Q: What does DFT-r2SCAN give for Co4Ni4Pt5 (space group #87)?
A: The saturation magnetisation μ_0M_s is 0.93 T and the spin polarisation P(E_F) is -61 %.

Task: estimate the GW (G0W0 from HSE06) result for PtSe2O8 (space group C2/m).
Answer: calculated band gap E_g 5.06 eV